DFT results

compound & space group & case & theory & result \\
\hline
Sr2AuAs & Fm-3m, cubic & - & r2SCAN+rVV10 & per-atom electron population of the occupied Au(5d) states 9.9; mean energy of the filled gold 5d states measured from the valence band edge -4.19 eV; per-atom electron population of the occupied As(4s) states 1.8; mean energy of the filled arsenic 4s states measured from the valence band edge -9.87 eV; per-atom electron population of the occupied As(4p) states 4.8; mean energy of the filled arsenic 4p states measured from the valence band edge -1.63 eV \\
(10-10) PdTe2 surface & P-3m1, trigonal & top layer Te, then Pd & r2SCAN+rVV10 & work function φ 4.92 eV \\
ScNbO4 & Cmcm, orthorhombic & - & HSE06+BSE & ground-state direct-exciton binding energy 0.539 eV; 589 nm reflectivity 12.48 %; optical constant n at 589 nm 2.093 \\
TiTaCrCo & F-43m & - & r2SCAN meta-GGA & computed energy gap including spin-orbit interaction 0.00 eV \\
ZnZr8N4 & I4/m, tetragonal & - & r2SCAN meta-GGA & second-order elastic constant C16 26.8 GPa \\
defect chalcopyrite HgAl2Se4 & I-4 & Mg on Al's site, site 2c at 0 0.5 0.25 & r2SCAN with HSE06 band edges & ε(−1/0) − Ev 0.66 eV; Ec − ε(−1/0) 1.75 eV \\
CaLaMg10 & Pmmm, orthorhombic & - & r2SCAN meta-GGA & ratio of absorption cross-section to particle volume for a small sphere suspended in water at wavelengths of 400 to 700 nm 15 μm²/μm³; ratio of absorption cross-section to particle volume for a small sphere suspended in water at wavelengths of 700 to 1350 nm 3.8 μm²/μm³ \\
cubic SrMg (110)/trigonal SrSb2O6 (10-11) & - & - & r2SCAN+rVV10 & shortest nearest-neighbour distance across the interface 1.93 Å; potential step due to the interface dipole -1.36 eV \\
HfTe3 & P21/m & - & r2SCAN+rVV10 & second-order elastic constant C11 120 GPa; second-order elastic constant C12 11.1 GPa; second-order elastic constant C13 10.1 GPa; second-order elastic constant C22 85.2 GPa; second-order elastic constant C23 16.0 GPa; second-order elastic constant C33 48.6 GPa \\
NiRuCuGe & F-43m, cubic & - & r2SCAN meta-GGA & L* 76; CIE 1976 a* coordinate 0.00; colour coordinate b* 5; chroma (C*ab) 5 \\
MgCdHf2Bi2 & Cmcm, orthorhombic & - & r2SCAN meta-GGA & density of states within about 0.4 eV of the Fermi energy 0.439 states/eV per atom; mixing energy relative to MgHfBi and CdHfBi in the I4/mmm structure 3.772 meV/atom \\
Ca2CuNiN2 & Pmmm, orthorhombic & - & r2SCAN meta-GGA & second-order elastic constant C11 333 GPa; second-order elastic constant C12 48.6 GPa; second-order elastic constant C13 48.1 GPa; second-order elastic constant C22 252 GPa; second-order elastic constant C23 56.2 GPa; second-order elastic constant C33 145 GPa \\
(011) Ca2MgTeO6 surface & P2_1/c, monoclinic & - & r2SCAN+rVV10 & valence band maximum below the vacuum level 5.11 eV \\
Pd4Cu3 & R-3m, rhombohedral & - & r2SCAN meta-GGA & L* 83; CIE 1976 a* coordinate 1; colour coordinate b* 5; chroma (C*ab) 5 \\
WSTe & R3m & +2% biaxial strain in the (0001) plane, other dimensions held & rev-vdW-DF2 & strain energy per atom 11.50 meV/atom; mean biaxial stress (tension positive) 3.998 GPa \\
ZrTiNb14 & Cmmm & - & r2SCAN meta-GGA & volume per atom 18.2 A^3/atom \\